* strontium copper iron oxide (Sr2CuFeO6) in Fm-3m: r2SCAN+U unit cell volume (Z = 4) 450.4 Å³
* nickel iron antimonide (Ni6FeSb) in Cmmm: PBEsol cell volume V (Z = 2) 184.3 Å³